DFT results

LuGa2Al2 [I4/mmm], -1% biaxial strain in the (001) plane | AM05 (remark: doubtful) | near-Fermi-level density of states (DOS, window half-width ≈ 0.2 eV) 0.366 states/eV per atom
Nb3Te2 [I4/mmm], under uniaxial strain of -0.75% in the [110] direction | vdW-DF2 | near-Fermi-level density of states (DOS, window half-width ≈ 0.2 eV) 0.483 states/eV per atom
CrSn [P2_12_12_1] | TM | near-Fermi-level density of states (DOS, window half-width ≈ 0.2 eV) 0.636 states/eV per atom | max. atomic spin moment ms 3.257 Bohr magnetons
MnCoSn4 [I422], (100) surface, 6.4 Å film | GGA-PBEsol | near-Fermi-level density of states (DOS, window half-width ≈ 0.2 eV) 0.604 states/eV per atom | spin polarization near EF -41.90 % | max. atomic spin moment ms 2.986 Bohr magnetons
Nb2CoTa5 [Imm2] | r2SCAN meta-GGA | near-Fermi-level density of states (DOS, window half-width ≈ 0.2 eV) 0.927 states/eV per atom
Ta2AlCo5 [C222], under uniaxial strain of -1.2% in the [100] direction | r2SCAN meta-GGA | near-Fermi-level density of states (DOS, window half-width ≈ 0.2 eV) 0.581 states/eV per atom | spin polarization near EF -42.21 % | max. atomic spin moment ms 1.499 Bohr magnetons | total energy per atom referenced to zero strain 1.464 meV atom⁻¹ | applied uniaxial stress (σ > 0 for tension) -3.265 GPa
NbNi8 [I4/mmm] | GGA-PBEsol | near-Fermi-level density of states (DOS, window half-width ≈ 0.2 eV) 1.309 states/eV per atom | spin polarization near EF -17.34 % | max. atomic spin moment ms 0.116 Bohr magnetons
Sn3SSe2Te3 [P3m1] | N12 | near-Fermi-level density of states (DOS, window half-width ≈ 0.2 eV) 0.293 states/eV per atom